Q: What does DFT-LDA give for rhombohedral ScNa2CsCl6 [R3]?
A: The electron effective mass is 3.72 m₀.

Task: estimate the HSE06 hybrid DFT result for orthorhombic Sn3Rh2IrMn3Ti3 [Imm2] (remark: doubtful).
Answer: electron effective mass 2.06 m₀

Q: What does PBEsol+U give for trigonal Zn2BeMgSe4 [P3m1]?
A: The electron effective mass is 0.15 m₀.

Q: What does r2SCAN meta-GGA give for rhombohedral In3TlNa4O8 [R-3m]?
A: The electron effective mass is 0.31 m₀.

Task: estimate the r2SCAN meta-GGA result for Sr2ScUS6 [P21/c].
Answer: electron effective mass 3.70 m₀

Q: What does r2SCAN+rVV10 give for triclinic C7H7BrN2S [P-1]?
A: The electron effective mass is 3.80 m₀.

Q: What does r2SCAN meta-GGA give for rhombohedral AlTl2CsF6 [R-3m]?
A: The electron effective mass is 0.62 m₀.

Q: What does OFR2 give for trigonal Ba3OS2 [P-3m1]?
A: The electron effective mass is 0.46 m₀.

Task: estimate the r2SCAN+U result for NaCeCu2Cl8 [P-1].
Answer: electron effective mass 11.00 m₀

Task: estimate the TASK result for monoclinic C8H10N2 [P21/c] (at a pressure of 4 GPa).
Answer: electron effective mass 1.58 m₀

Q: What does DFT-LDA give for monoclinic ordered MgSn0.5Ge0.5O3 [C2/m] (superlattice with 1/1 periodicity)?
A: The electron effective mass is 0.27 m₀.

Q: What does r2SCAN+rVV10 give for cubic MgNa6Br8 [Fm-3m]?
A: The electron effective mass is 0.34 m₀.

Q: What does r2SCAN+U+rVV10 give for monoclinic CoRb2Cl5 [P2/m]?
A: The electron effective mass is 6.80 m₀.

Task: estimate the r2SCAN+rVV10 result for Tl3Pm2YSe6 [C2/m].
Answer: electron effective mass 0.76 m₀

Q: What does r2SCAN+rVV10 give for AsTe [C2]?
A: The electron effective mass is 0.43 m₀.

Q: What does r2SCAN meta-GGA give for tetragonal Al4Bi2BaO12 [I4/m]?
A: The electron effective mass is 0.56 m₀.

Task: estimate the r2SCAN meta-GGA result for monoclinic Sr2PdO8H8 [P21/c].
Answer: electron effective mass 3.20 m₀

Q: What does r2SCAN+rVV10 give for Na4PbSi2Te6 [C2]?
A: The electron effective mass is 0.48 m₀.

Q: What does r2SCAN meta-GGA give for monoclinic CeNa2K2O4 [C2/m]?
A: The electron effective mass is 35.00 m₀.

Task: estimate the r2SCAN meta-GGA result for trigonal Pb2SrTe3 [P-3m1].
Answer: electron effective mass 0.20 m₀

Task: estimate the r2SCAN meta-GGA result for trigonal ZnCaCs2F6 [P-3m1].
Answer: electron effective mass 0.53 m₀

Task: estimate the TASK result for C12H6N2O2S2 [P21/c] (at 4 GPa) (remark: doubtful).
Answer: electron effective mass 1.89 m₀

Q: What does AM05 give for tetragonal TiCu4Te4 [I-42m]?
A: The electron effective mass is 1.01 m₀.

Task: estimate the PBEsol+U result for tetragonal GaAuCl4 [I-4].
Answer: electron effective mass 0.44 m₀